Computed values

At the r2SCAN level, cubic LiLuMgAg [F4̄3m, no. 216] shows a unit cell volume of 324.6 Å³ and a number of formula units Z of 4.